Calculated properties

r2SCAN+rVV10 gives Y6SiTe3Se2 in C2/m a computed band gap with spin-orbit coupling of 0.00 eV.
r2SCAN meta-GGA gives ZnTaNbO6 in P-31c an electrons per atom (filled shells, Zn 3d) of 10, a band centre from the valence band top (filled shells, Zn 3d) of -4.05 eV, an electrons per atom (filled shells, Ta 5d) of 2.3, a band centre from the valence band top (filled shells, Ta 5d) of -3.60 eV, an electrons per atom (filled shells, Nb 4d) of 2.5 and a band centre from the valence band top (filled shells, Nb 4d) of -3.64 eV.
DFT (PBEsol) predicts that Ni substituting for Mg (11-fold site) in Mg9Si5 in P63/m (1 in 18) has a density of states within about 0.4 eV of the Fermi level of 0.252 states/eV per atom.
r2SCAN+D3(BJ)-ATM gives BiGaO3 in Cm a computed smallest direct gap of 3.416 eV.